At the r2SCAN level, Zr3Cu4Si4 (Immm) shows an rms atomic displacement of zirconium per Cartesian direction at 298 K of 0.069 Å, an rms atomic displacement of copper per Cartesian direction at 298 K of 0.085 Å and an rms atomic displacement of silicon per Cartesian direction at 298 K of 0.074 Å.
According to r2SCAN, Ti5CuSb2 (I4/mcm) has an rms atomic displacement of titanium per Cartesian direction at 298 K of 0.080 Å, an rms atomic displacement of copper per Cartesian direction at 298 K of 0.083 Å and an rms atomic displacement of antimony per Cartesian direction at 298 K of 0.074 Å.